Calculated properties

Task: estimate the r2SCAN meta-GGA result for RhLaAs (space group I4$_{1}$md, no. 109).
Answer: phonon contribution to the entropy (T = 50 K) 18.6 J/(mol K), phonon contribution to the entropy (T = 100 K) 50.4 J/(mol K), phonon contribution to the entropy (T = 200 K) 94.5 J/(mol K), phonon contribution to the entropy (T = 298 K) 122.7 J/(mol K), phonon contribution to the entropy (T = 600 K) 174.0 J/(mol K) and phonon contribution to the entropy (T = 1000 K) 212.1 J/(mol K)

Task: estimate the PET-OMAD-S (machine-learned potential) result for T2-MgAl2C2 (space group P-3m1).
Answer: lowest zone-centre optic mode frequency (negative when imaginary) 223.5 cm⁻¹, linear CTE α$_{avg}$ (300 K) 11.44 10⁻⁶/K, basal-plane linear expansion coefficient α$_{⊥}$ at room temperature 7.385 10⁻⁶/K, linear expansion coefficient α$_{∥c}$ at room temperature 19.55 10⁻⁶/K, mean Gruneisen parameter ⟨γ⟩ (300 K) 1.797 and C$_{P}$(T = 300 K) 90.45 J/(mol K)

Task: estimate the r2SCAN meta-GGA result for Sr2PdGa5 (space group Cmcm).
Answer: E_above_hull 84 meV atom⁻¹, atomization energy per atom 3.29 eV per atom, density of states at the Fermi energy 0.25 per eV per atom, unrenormalized Sommerfeld coefficient γ$_{0}$ 4.64 mJ/(mol K²) and density 6.01 g/cm3

Q: What does r2SCAN meta-GGA give for Pd$_{3}$Bi with 5/24 substitution of Pd atoms by Ag?
A: The volumetric change from elements to compound is -13.9 %, the ΔH$_{f}$ is -0.214 eV/atom and the E(compound) − E(competing phases) is 0.013 eV/atom.

Task: estimate the PBEsol+DMFT result for the (100) surface of NiBi4 (space group P4/nbm) (6.5 Å film).
Answer: Sommerfeld coefficient 8.195 mJ/(mol K²)

Q: What does r2SCAN, harmonic, at constant volume give for HfLu$_{4}$Ge$_{2}$O$_{12}$ (space group C2/m, no. 12)?
A: The harmonic phonon specific heat C$_{ph}$ at 298 K using the r2SCAN functional is 359 J/(mol K).

In the lab, ThC (Fm-3m) shows a heat capacity of 44 J/(mol K) (rock-salt, 298 K).
Q: What does r2SCAN, quasi-harmonic to first order, at constant pressure, with the electrons' part, if any give for rock-salt ThC (space group Fm-3m)?
A: The heat capacity at constant pressure at room temperature (r2SCAN) is 46.6 J/(mol K).

Task: estimate the r2SCAN+rVV10 result for melt-quenched amorphous O$_{60}$In$_{40}$ (remark: a learned potential made the glass).
Answer: vibrational entropy at room temperature 2.73 k_B per atom and zero-point energy 59.5 meV atom⁻¹

Task: estimate the PBEsol+DMFT result for TaCoSe5 (space group Cmcm) (+0.75% uniaxial strain along [100]).
Answer: Sommerfeld coefficient 9.996 mJ/(mol K²)

Q: What does r2SCAN+U+rVV10 give for FeMnI$_{6}$ (space group C2/m, no. 12)?
A: The E_above_hull is 118 meV atom⁻¹, the density of states at the Fermi energy is 0.66 per eV per atom, the unrenormalized Sommerfeld coefficient γ$_{0}$ is 12.48 mJ/(mol K²), the density is 5.07 g/cm3 and the ΔE$_{f}$ with SOC is -0.364 eV per atom.

Task: estimate the r2SCAN+U result for Ag2Ni2O5 (space group Fmmm).
Answer: E_above_hull 229 meV atom⁻¹, density of states at the Fermi energy 0.34 per eV per atom, unrenormalized Sommerfeld coefficient γ$_{0}$ 7.11 mJ/(mol K²) and density 6.91 g/cm3

Q: What does r2SCAN meta-GGA give for La5CuZn4 (space group P4/mmm)?
A: The E_above_hull is 11 meV atom⁻¹, the atomization energy per atom is 3.23 eV per atom, the density of states at the Fermi energy is 0.94 per eV per atom, the unrenormalized Sommerfeld coefficient γ$_{0}$ is 22.1 mJ/(mol K²) and the density is 6.51 g/cm3.